Computed values

| compound | symmetry | case | theory | result |
|---|---|---|---|---|
| PdS2F | No. 20 | - | HISS | density of electronic states g(E) within roughly 0.2 eV on either side of the Fermi level 0.250 states/eV per atom |
| CuBe2GaS4 | No. 121 | at 300 K | r2SCAN | median mean free path of heat carriers 170 nm; κ-weighted median phonon speed 3.2 km/s; median relaxation time of heat-carrying phonons 54 ps |
| V2Ru3Ir3 | No. 187 | - | r2SCAN | N_3d(EF) of V in states/(eV·V atom) 1.38; N_4d(EF) of Ru in states/(eV·Ru atom) 0.96; N_5d(EF) of Ir in states/(eV·Ir atom) 0.54 |
| InAlO | Pm | - | r2SCAN | net spin moment 0.00 μ_B/atom |